hexagonal ReB6 (space group P-6m2) by PBEsol, quasi-harmonic to first order, at constant pressure -> heat capacity at constant pressure at 300 K by PBEsol 103.6 J/(mol K)
orthorhombic NbPS (space group Immm) by PBEsol, quasi-harmonic to first order, at constant pressure -> heat capacity at constant pressure at 300 K by PBEsol 67.5 J/(mol K)
rock-salt ScSb (space group Fm-3m) by PBEsol, quasi-harmonic to first order, at constant pressure -> heat capacity at constant pressure at 300 K by PBEsol 48.4 J/(mol K)
rhombohedral Cs4KF5 (space group R-3m) by PBEsol, quasi-harmonic to first order, at constant pressure -> heat capacity at constant pressure at 300 K by PBEsol 260 J/(mol K)
tetragonal YB4 (space group P4/mbm) by PBEsol, quasi-harmonic to first order, at constant pressure, with the electrons' part, if any -> heat capacity at constant pressure at 300 K by PBEsol 73.5 J/(mol K)
tetragonal NdIrSi3 (space group I4mm) by PBEsol, quasi-harmonic to first order, at constant pressure, with the electrons' part, if any -> heat capacity at constant pressure at 300 K by PBEsol 114.0 J/(mol K)
Pr3Ta2N6 (space group I4/mmm) by PBEsol, quasi-harmonic to first order, at constant pressure, with the electrons' part, if any -> heat capacity at constant pressure at 300 K by PBEsol 227 J/(mol K)
trigonal Na2U3F12 (space group P3) by PBEsol, quasi-harmonic to first order, at constant pressure, with the electrons' part, if any -> heat capacity at constant pressure at 300 K by PBEsol 406 J/(mol K)
tetragonal Ta3B2 (space group P4/mbm) by PBEsol, quasi-harmonic to first order, at constant pressure -> heat capacity at constant pressure at 300 K by PBEsol 102.0 J/(mol K)
tetragonal SrCdBi2 (space group I4/mmm) by PBEsol, quasi-harmonic to first order, at constant pressure -> heat capacity at constant pressure at 300 K by PBEsol 101.6 J/(mol K)
orthorhombic Ni3InAs (space group Pbcm) by PBEsol, quasi-harmonic to first order, at constant pressure, with the electrons' part, if any -> heat capacity at constant pressure at 300 K by PBEsol 123.0 J/(mol K)
hexagonal La7Lu (space group P6_3/mmc) by PBEsol, quasi-harmonic to first order, at constant pressure, with the electrons' part, if any -> heat capacity at constant pressure at 300 K by PBEsol 206.4 J/(mol K)
tetragonal ThNi8BeSi4 (space group I4/mcm) by PBEsol, quasi-harmonic to first order, at constant pressure, with the electrons' part, if any -> heat capacity at constant pressure at 300 K by PBEsol 318 J/(mol K)
rhombohedral SrZr3N4 (space group R-3m) by PBEsol, quasi-harmonic to first order, at constant pressure -> heat capacity at constant pressure at 300 K by PBEsol 164.8 J/(mol K)
monoclinic VP2 (space group C2/m) by PBEsol, quasi-harmonic to first order, at constant pressure, with the electrons' part, if any -> heat capacity at constant pressure at 300 K by PBEsol 63.0 J/(mol K)
zinc blende ZnS by PBEsol, quasi-harmonic to first order, at constant pressure, with the electrons' part, if any -> heat capacity at constant pressure at 300 K by PBEsol 45.2 J/(mol K) [measured: heat capacity = 10.8 cal/(mol K) (sphalerite, 298 K)]
Tm2AlGe2 (space group P4/mbm) by PBEsol, quasi-harmonic to first order, at constant pressure, with the electrons' part, if any -> heat capacity at constant pressure at 300 K by PBEsol 123.0 J/(mol K)